Calculated properties

1. hexagonal WAl5 in P6_322: GGA-PBEsol unit-cell volume 181.9 Å³, number of formula units Z 2
2. rhombohedral AgSbS2 in R-3m: PET-OMat-S (machine-learned potential) unit-cell volume (hexagonal axes, 12 atoms) 258.5 Å³
3. Pb3Ge2Se2Te3 in Imm2: GGA-PBEsol unit-cell volume (Z = 2) 574.2 Å³
4. AgGaS2 in P3m1: TPSS unit-cell volume 76.38 Å³, number of atoms in the cell 4
5. ScPd6PbGe in P-6: r²SCAN+rVV10 unit-cell volume 146.7 Å³, number of atoms in the cell 9
6. monoclinic In3GaAs4 in Cm: PET-OMat-S (machine-learned potential) unit-cell volume 450.3 Å³, number of formula units Z 2
7. orthorhombic YAlO3 in Pnma: mBEEF unit-cell volume 203.9 Å³, number of formula units Z 4
8. orthorhombic CsCoS2 in Immm: GGA-PBEsol unit-cell volume 412.3 Å³, number of atoms in the cell 16